Calculated properties

At the SCAN level, antiperovskite Sc3AlC shows a cell volume of 91.29 Å³ and a number of atoms in the cell of 5.
According to r²SCAN+D3(BJ), TeS2 (C2) (remark: doubtful: it relaxed to a cell whose proportions differ from the given one's by over 8%) has a conventional cell volume of 162.5 Å³ and a number of formula units Z of 2.
At the DFT (r2SCAN) level, Cs2Hg3Sb (Fmmm) shows a volume of the unit cell (48 atoms) of 1956 Å³.
According to DFT (PBEsol), ZrWO5 (I4mm) has a unit-cell volume (14 atoms) of 270.7 Å³.
At the DFT (r2SCAN) level, La2MoO6 (P-3) shows a cell volume V of 113.8 Å³ and a number of atoms in the cell of 9.
At the DFT (r2SCAN) level, MgNb2O6 (C2/m) shows a cell volume (Z = 2) of 223.1 Å³.
At the r²SCAN+D3(BJ) level, AuC2N3 (Cmcm) shows a cell volume V (Z = 4) of 329.1 Å³.
At the rev-vdW-DF2 level, 4H-PbI2 shows a cell volume V (Z = 2) of 254.9 Å³.
At the PET-OMat-S (machine-learned potential) level, Pd5Hg (C2/m) shows a cell volume V (12 atoms) of 194.3 Å³.
At the AM05 level, pseudobrookite-type MgTi2O5 shows a unit-cell volume of 362.9 Å³, a number of formula units Z of 4 and a volume per atom of 11.34 Å³.
At the r²SCAN+rVV10 level, ordered WTe0.5Se1.5 (P3m1) shows a unit cell volume (6 atoms) of 130.9 Å³ and a volume per atom of 21.81 Å³.
According to DFT (r2SCAN), CaBeTe2 (Fdd2) has a cell volume V (32 atoms) of 905.0 Å³.
At the SOGGA11 level, HfPdCu4 (F-43m) shows a unit cell volume (Z = 4) of 346.7 Å³.
According to DFT (PBEsol), C15 CaNi2 has a volume of the conventional unit cell of 352.8 Å³ and a number of atoms in the cell of 24.
At the DFT (r2SCAN) level, BaAl2SiSe6 (P1) shows a cell volume (Z = 1) of 268.6 Å³.
At the SevenNet-l3i5 (machine-learned potential) level, double perovskite LiLa2TaO6 shows a unit-cell volume of 266.4 Å³ and a number of formula units Z of 2.
According to DFT (r2SCAN), RbNa2AgSO (Pmn2_1) has a cell volume of 289.1 Å³ and a number of atoms in the cell of 12.
According to LDA+U, LuNbC2 (R-3m) has a unit cell volume (hexagonal axes) of 143.2 Å³ and a number of atoms in the cell of 12.
According to r²SCAN+D4, CuTiSbTe2 (P-3m1) has a conventional cell volume of 250.2 Å³ and a number of formula units Z of 2.
According to MACE-MPA-0+D3(BJ) (machine-learned potential), GaInO3 (R-3) has a cell volume (hexagonal axes) of 340.2 Å³ and a number of atoms in the cell of 30.
At the DFT (r2SCAN) level, LaPt2B2C (I4/mmm) shows a cell volume (12 atoms) of 162.0 Å³.
At the SCAN level, ThCr2Si2-type BaRu2As2 (I4/mmm) shows a cell volume V (Z = 2) of 212.3 Å³.
According to DFT (r2SCAN), Ca3Mg3Sb4 (P6_3mc) has a unit cell volume of 582.4 Å³ and a number of formula units Z of 2.
According to vdW-DF, ZnIn2Se4 (P-42m) has a unit cell volume (Z = 1) of 211.6 Å³.
According to r²SCAN-L, AgIrZn2 (I-4m2) has a unit cell volume of 119.6 Å³, a number of atoms in the cell of 8 and a volume per atom of 14.95 Å³.
According to r²SCAN+rVV10, Sn4Cd4Te3Se5 (Cmm2) has a unit cell volume of 993.1 Å³ and a number of atoms in the cell of 32.
According to DFT (r2SCAN), PbV2O6 (P-31m) has a cell volume (9 atoms) of 114.1 Å³.
According to rSCAN, NaLiZnS2 (P3m1) has a conventional cell volume (5 atoms) of 90.78 Å³.
According to GAM, Sr3Mg2As4 (C2/m) has a volume of the unit cell (Z = 2) of 501.4 Å³ and a volume per atom of 27.85 Å³.
According to SevenNet-0 (machine-learned potential), Au3NbTe4 (P-42m) has a unit cell volume (8 atoms) of 241.8 Å³.
At the r²SCAN0 level, Ca12Al14O33 (I-4) shows a cell volume of 1691 Å³, a number of formula units Z of 2 and a volume per atom of 14.33 Å³.
At the DFT (r2SCAN) level, wurtzite GaAs (P6_3mc) shows a unit cell volume (Z = 2) of 91.57 Å³.